compound  space group  method  remark  result
Si5C4Ge  I-4m2  r2SCAN  -  conventional cell volume 238.5 Å³; number of formula units Z 2; volume per atom 11.93 Å³
Au3Pt2Pd6  P-1  r2SCAN  -  conventional cell volume (Z = 1) 172.4 Å³; volume per atom 15.67 Å³
Sn2NpNiO8  Cmmm  r2SCAN+U  -  conventional cell volume (24 atoms) 297.8 Å³; volume per atom 12.41 Å³
B3 beryllium sulphide  -  r2SCAN  -  conventional cell volume (8 atoms) 115.4 Å³; volume per atom 14.43 Å³
CaMn2O5  Pmmn  SevenNet-0 (machine-learned potential)  -  conventional cell volume 173.4 Å³; number of formula units Z 2
NiK2F5  Immm  r2SCAN+U  -  conventional cell volume (16 atoms) 248.2 Å³
Hg3CdSe3Te  R3m  vdW-DF2  -  conventional cell volume (hexagonal axes) 836.7 Å³; number of atoms in the cell 24; volume per atom 34.86 Å³
Pb6Ca4As6O24BrCl  P-3  HISS  -  conventional cell volume 646.0 Å³; number of atoms in the cell 42
TaHf6ScGe16  P1  r2SCAN  -  conventional cell volume (Z = 1) 423.8 Å³; volume per atom 17.66 Å³
LiAg4Sc5  P4/mmm  r2SCAN+D3(BJ)  -  conventional cell volume 196.5 Å³; number of formula units Z 1
Ca2Si5N8  Cc  HSE06  -  conventional cell volume 719.4 Å³; number of formula units Z 4
BaZn2As2O8  R-3  r2SCAN  -  conventional cell volume (hexagonal axes) 511.3 Å³; number of atoms in the cell 39
gallium antimonide  I-4m2  LDA  -  conventional cell volume (Z = 2) 88.75 Å³; volume per atom 22.19 Å³
GaTlSSe  P-6m2  rVV10  -  conventional cell volume 219.0 Å³; number of atoms in the cell 8
Fe4BaO7  P63/m  r2SCAN  not the ground state  conventional cell volume (Z = 2) 323.4 Å³
AgVHf  P4/nmm  PET-OMAD-S (machine-learned potential)  -  conventional cell volume (Z = 2) 101.3 Å³
Na5Cl3Br2  Immm  PBEsol  -  conventional cell volume 470.9 Å³; number of formula units Z 2
TaSn2CoS8  P1  r2SCAN+rVV10  -  conventional cell volume (12 atoms) 253.6 Å³
Nb2Ge3  I4/mmm  optPBE-vdW  -  conventional cell volume 169.0 Å³; number of formula units Z 2
Ti2PbSrO6  P4/mmm  PBE  -  conventional cell volume (Z = 1) 123.7 Å³
B11 AgTi  -  HSEsol  -  conventional cell volume 66.64 Å³; number of atoms in the cell 4; volume per atom 16.66 Å³
PbSnO2  P4/nmm  r2SCAN+rVV10  -  conventional cell volume 149.1 Å³; number of atoms in the cell 8; volume per atom 18.64 Å³
AuSrSi3  I4mm  r2SCAN  -  conventional cell volume (Z = 2) 195.2 Å³; volume per atom 19.52 Å³
MgCd3S4  C2/m  PET-OMat-S (machine-learned potential)  -  conventional cell volume 322.3 Å³; number of formula units Z 2
Sc4Te5Se  C2/m  r2SCAN  -  conventional cell volume 582.0 Å³; number of formula units Z 2
CoMoTiHf  P4mm  r2SCAN  -  conventional cell volume (4 atoms) 63.20 Å³
manganese dibromide  P4/nbm  PBEsol  -  conventional cell volume 294.1 Å³; number of formula units Z 4; volume per atom 24.51 Å³
NbTaAu6S8  P-4m2  PET-MAD-S 1.6 (machine-learned potential)  -  conventional cell volume 409.3 Å³; number of formula units Z 1
ScB2N3  Cmcm  r2SCAN+rVV10  -  conventional cell volume (Z = 4) 220.5 Å³; volume per atom 9.187 Å³
V2TaC  Cmcm  r2SCAN  -  conventional cell volume 201.8 Å³; number of atoms in the cell 16
zinc-blende magnesium telluride  -  PBEsol  -  conventional cell volume 267.2 Å³; number of formula units Z 4
CuNi  I41/amd  MACE-MPA-0 (machine-learned potential)  -  conventional cell volume (Z = 4) 91.10 Å³